Li2Ca2Sn2Te5 (P-3m1) was studied in r²SCAN+rVV10, where its volume of the conventional unit cell equals 324.8 Å³ and its number of formula units Z equals 1.
Within r2SCAN meta-GGA, Ba2Sn2TeS3 (Pc) is found to have a volume of the conventional unit cell (16 atoms) of 512.6 Å³ and a volume per atom of 32.04 Å³.